Computed values

Ag1 Ni2 Si1 in Fm-3m | PET-OMat-S (machine-learned potential) | lowest optical phonon at the zone centre (negative if imaginary): 163.9 cm⁻¹
alpha-Sn in Fd-3m, +2% uniaxial strain along [111] | PET-OMat-S (machine-learned potential) | lowest optical phonon at the zone centre (negative if imaginary): 174.2 cm⁻¹
Mg1 O2 Zn1 in R3m | PET-MAD-S 1.6 (machine-learned potential) | lowest optical phonon at the zone centre (negative if imaginary): 120.9 cm⁻¹
fluorite-type PtAl2 in Fm-3m, at 3 GPa | DFT-PBEsol | lowest optical phonon at the zone centre (negative if imaginary): 249.0 cm⁻¹ | electron-phonon coupling constant λ: 0.400 | electrons' mean free path at 300 K: 13.70 nm
Al2 Cu1 in P-3m1 | DFT-PBEsol | lowest optical phonon at the zone centre (negative if imaginary): 160.7 cm⁻¹
Cd2STe in P3m1 | DFT (LDA) | lowest optical phonon at the zone centre (negative if imaginary): 30.43 cm⁻¹
rutile SnO2, under biaxial strain of -3% in the (001) plane, other dimensions fixed | rigid-ion Morse (force field) | lowest optical phonon at the zone centre (negative if imaginary): 119.9 cm⁻¹
B2 CoAl in Pm-3m, +2.25% uniaxial strain along [110], other dimensions held | SevenNet-l3i5 (machine-learned potential) | lowest optical phonon at the zone centre (negative if imaginary): 267.7 cm⁻¹